PET-OMat-S (machine-learned potential) predicts that AgCa (#221) has a unit cell volume of 51.51 Å³, a number of atoms in the cell of 2 and a volume per atom of 25.76 Å³.
HSE06 hybrid DFT gives Al3Ni2Pd (#123) a unit cell volume (6 atoms) of 75.62 Å³.
DFT (PBEsol) predicts that FeTa2V (#221) has a unit cell volume (Z = 4) of 230.9 Å³ and a volume per atom of 14.43 Å³.
DFT (PBEsol) predicts that Cu2FePd (#99) has a unit cell volume of 49.02 Å³ and a number of atoms in the cell of 4.
mBEEF gives YHfZr2 (P4/mmm) a unit cell volume of 97.35 Å³ and a number of formula units Z of 1.
DFT (PBEsol) predicts that Ca2CO4 (Pnma) has a unit cell volume of 338.5 Å³ and a number of formula units Z of 4.
PBEsol+D3(BJ) gives F (I4/m) a unit cell volume of 227.9 Å³ and a number of atoms in the cell of 16.
r2SCAN meta-GGA gives rock salt HgS (#225) a unit cell volume of 169.2 Å³ and a number of atoms in the cell of 8.
r2SCAN meta-GGA gives InRh2Sc (#225) a unit cell volume of 261.1 Å³ and a number of atoms in the cell of 16.
DFT (PBEsol) gives AlGaN5Y3 (#107) a unit cell volume (Z = 2) of 255.8 Å³.
DFT (PBEsol) predicts that Ir2P2Y (#129) has a unit cell volume of 157.6 Å³, a number of formula units Z of 2 and a volume per atom of 15.76 Å³.
r2SCAN+D3(BJ)+SOC predicts that As3BiIn4 (#38) has a unit cell volume of 486.2 Å³ and a number of formula units Z of 2.
DFT (PBE) predicts that ZnIn2SnO6 (P-6m2) has a unit cell volume (Z = 1) of 131.6 Å³.
DFT-LDA predicts that B2 AlPd (#221) has a unit cell volume (Z = 1) of 27.59 Å³ and a volume per atom of 13.79 Å³.
DFT-LDA gives CRu6Sc2 (#225) a unit cell volume of 481.4 Å³ and a number of atoms in the cell of 36.
PBE+D3(BJ) predicts that TaMoS4 (P-6m2) has a unit cell volume of 108.2 Å³ and a number of atoms in the cell of 6.
PET-OMAD-S+D3(BJ) (machine-learned potential) predicts that GaN4ScY2 (#8) has a unit cell volume of 195.3 Å³ and a number of formula units Z of 2.
r2SCAN meta-GGA predicts that NbZrN2 (P-6m2) has a unit cell volume of 45.18 Å³ and a number of formula units Z of 1.
MACE-MPA-0 (machine-learned potential) gives C2VW (#115) a unit cell volume of 47.03 Å³ and a number of atoms in the cell of 4.
DFT (PBEsol) gives AlAs4Ga5N2 (#156) a unit cell volume (12 atoms) of 223.6 Å³ and a volume per atom of 18.63 Å³.
HSE06+D3 predicts that rhombohedral FLaO has a unit cell volume (hexagonal axes) of 278.6 Å³, a number of formula units Z of 6 and a volume per atom of 15.48 Å³.
r2SCAN meta-GGA predicts that K2Li2O4Si (#2) has a unit cell volume of 236.0 Å³ and a number of formula units Z of 2.
rVV10 predicts that FeMoO6Te (#18) (remark: not the ground state) has a unit cell volume of 242.7 Å³ and a number of atoms in the cell of 18.
WC gives GeHg2P4Pb (#82) a unit cell volume of 391.0 Å³ and a number of formula units Z of 2.
r2SCAN meta-GGA gives La11Ni4Sn6 (#12) a unit cell volume (42 atoms) of 1246 Å³.
MS1 predicts that MgPtSi (#216) has a unit cell volume of 208.0 Å³, a number of atoms in the cell of 12 and a volume per atom of 17.33 Å³.
PET-OMat-S (machine-learned potential) predicts that t-Se has a unit cell volume (3 atoms) of 92.87 Å³.
r2SCAN meta-GGA gives CdRh4Te2Zn (#139) a unit cell volume of 322.2 Å³ and a number of formula units Z of 2.
r2SCAN meta-GGA predicts that AlCSc2Zr (#123) has a unit cell volume (5 atoms) of 91.00 Å³.
r2SCAN meta-GGA predicts that LuPSeZn (#156) has a unit cell volume of 87.20 Å³ and a number of atoms in the cell of 4.
r2SCAN meta-GGA predicts that La2PdGe (Amm2) has a unit cell volume (Z = 2) of 214.4 Å³ and a volume per atom of 26.80 Å³.
PET-OMat-S (machine-learned potential) gives Al2Fe3Pb (#164) a unit cell volume of 81.41 Å³ and a number of atoms in the cell of 6.